Computed values

crystal  space group  theory  result
La₅Te₇  C2/m  r²SCAN+rVV10  cell volume V 876.5 Å³; number of atoms in the cell 24
Pu₃URb₃S₈  R3̄m  r²SCAN+rVV10  cell volume V (hexagonal axes, 45 atoms) 1350 Å³; volume per atom 30.01 Å³
TaI₂Br₃  Pmmn  rev-vdW-DF2  cell volume V (Z = 2) 483.1 Å³
Al₂AuZr₂  P4/mbm  EAM (force field)  cell volume V 202.9 Å³; number of atoms in the cell 10
SrBaH₃Br  P3m1  r2SCAN  cell volume V (6 atoms) 119.9 Å³
NbTiN₂  I4₁/amd  PBE  cell volume V 163.5 Å³; number of atoms in the cell 16
AgAuZnSiSe4  I-4  r2SCAN  cell volume V (Z = 2) 383.7 Å³
palladium  Fm3̄m  LAK  cell volume V (4 atoms) 65.38 Å³
Sb₂P₂Se₃Te₃  Pm  LDA  cell volume V 533.6 Å³; number of formula units Z 2
Ti₄CO  I4₁md  PBEsol  cell volume V (Z = 4) 296.1 Å³; volume per atom 12.34 Å³
LiGeN  Pnma  PBEsol  cell volume V (Z = 4) 298.1 Å³
TiMgTeO₆  P312  r²SCAN+U  cell volume V 100.9 Å³; number of atoms in the cell 9; volume per atom 11.21 Å³